| formula | space group | functional | colour parameter L* | CIELAB a* (+ red, − green) | CIELAB b* | chroma C* |
|---|---|---|---|---|---|---|
| Ba3PtAg2 | P2/m | DFT-r2SCAN | 67 | 5 | 8 | 9 |
| Mg3Cu2Ga3 | Cmcm | DFT-r2SCAN | 85 | 3 | -1 | 3 |
| Nb2PdSi2 | C2/m | DFT-r2SCAN | 77 | 0.00 | 2 | 2 |
| InSnSb | R3m | r2SCAN+rVV10 | 88 | 0.00 | -1 | 1 |
| PtRh5Te8 | F-43m | DFT-r2SCAN | 76 | 0.00 | 4 | 4 |
| YNi3P2 | C2/m | DFT-r2SCAN | 74 | 0.00 | 6 | 6 |
| Ag6CdTe4 | I-42m | r2SCAN+rVV10 | 69 | 1 | -5 | 5 |
| Ti5MoC6 | C2/m | DFT-r2SCAN | 73 | 0.00 | -4 | 4 |